First-principles data

## Al1 H6 K1 Li1 Na1 (space group F-43m)
DFT (LDA) results
remark: doubtful: it includes the strain energy of another functional's geometry
energy of mixing from K2LiAlH6 and Na2LiAlH6 in the Fm-3m structure: 5.047 meV/atom